{"formula": "Ir2GeSi", "sg": "No. 14", "xc": "r2SCAN meta-GGA", "absorption of a small sphere in water (400 to 700 nm) [μm²/μm³]": 8.5, "absorption of a small sphere in water (700 to 1350 nm) [μm²/μm³]": 6.7}
{"formula": "Dy3InN", "sg": "Pm-3m", "xc": "r2SCAN meta-GGA", "absorption of a small sphere in water (400 to 700 nm) [μm²/μm³]": 15, "absorption of a small sphere in water (700 to 1350 nm) [μm²/μm³]": 1.8}